DFT results

[WC] NaLi3ZrSe4 in No. 215: unit cell volume (Z = 1) = 250.8 Å³
[HSE06+D3] gray tin (elemental tin): unit cell volume (8 atoms) = 269.8 Å³
[r²SCAN] ScGe in Cmcm: unit cell volume = 152.5 Å³, number of formula units Z = 4
[GGA-PBEsol] Ru3PtZn in No. 15: unit cell volume (20 atoms) = 272.8 Å³
[HSEsol] PbMg24Zn7Te32 in No. 215: unit cell volume (64 atoms) = 2069 Å³
[r²SCAN] La3Au5Si2 in No. 8: unit cell volume = 2314 Å³, number of formula units Z = 10
[r²SCAN] CuMgInTe3 in No. 8: unit cell volume = 378.1 Å³, number of atoms in the cell = 12
[GGA-PBEsol] Al5Ge in No. 65: unit cell volume = 197.6 Å³, number of formula units Z = 2
[r2SCAN+rVV10] Si2O3(OH)2 in No. 37: unit cell volume = 421.9 Å³, number of atoms in the cell = 36
[r²SCAN] Dy2Ni2Sb in P4/mbm: unit cell volume (10 atoms) = 195.1 Å³
[EAM (force field)] elemental iron in No. 139 (remark: doubtful): unit cell volume (2 atoms) = 24.48 Å³, volume per atom = 12.24 Å³
[r²SCAN] strontium tin oxide in No. 12: unit cell volume = 297.9 Å³, number of formula units Z = 4, volume per atom = 14.89 Å³
[vdW-DF-cx] HfSeH2 in No. 160: unit cell volume (hexagonal axes, Z = 3) = 141.7 Å³
[GGA-PBE] Mg2MoB6 in No. 191: unit cell volume = 83.55 Å³, number of formula units Z = 1, volume per atom = 9.284 Å³
[r²SCAN] CuAu-ordered InGaSb2 in No. 115: unit cell volume = 128.0 Å³, number of formula units Z = 1
[r2SCAN-L] CsBi3Se5 in No. 62: unit cell volume = 1199 Å³, number of formula units Z = 4
[rev-vdW-DF2] 1T-NbTe2 in P-3m1: unit cell volume (3 atoms) = 79.38 Å³
[RPBE] BaMgAsCl in No. 129: unit cell volume = 248.9 Å³, number of formula units Z = 2
[PET-MAD-S 1.6 (machine-learned potential)] Li7Cu in No. 65: unit cell volume = 290.3 Å³, number of atoms in the cell = 16
[AM05] AgCu2Al2 in No. 160: unit cell volume (hexagonal axes, 15 atoms) = 210.6 Å³, volume per atom = 14.04 Å³
[r²SCAN] Ag4Sn2SeS3Te2 in No. 1: unit cell volume = 334.4 Å³, number of formula units Z = 1, volume per atom = 27.87 Å³
[r²SCAN] antifluorite dicopper telluride: unit cell volume (Z = 4) = 229.0 Å³
[r²SCAN] Cs6CdGeSb4 in P21/m: unit cell volume (Z = 2) = 1200 Å³
[r2SCAN+rVV10] In2Sb2Te5 in No. 164: unit cell volume (Z = 1) = 283.7 Å³